First-principles data

compound & space group & system & theory & result \\
\hline
CV2 & P-3m1 & +2.4% uniaxial strain along [11-20] & r²SCAN & mean transverse strain -1.024 % \\
KCrSnS4 & Pm & at 600 K & r²SCAN & median speed (heat carriers along the worst direction) 1.7 km/s; median lifetime (heat carriers along the worst direction) 7.2 ps \\
AlN & - & pair made of substitutional hafnium on the aluminum site and substitutional silicon on the aluminum site (Hf_Al–Si_Al) & r²SCAN & transition level above valence band (+2/+1) 3.75 eV; transition level above valence band (+1/0) 4.08 eV; transition level above valence band (0/-1) 4.35 eV \\
Y2MnRu3 & P63/mmc & - & r²SCAN & absorption of a small sphere in water (400 to 700 nm) 12 μm²/μm³; absorption of a small sphere in water (700 to 1350 nm) 3.7 μm²/μm³ \\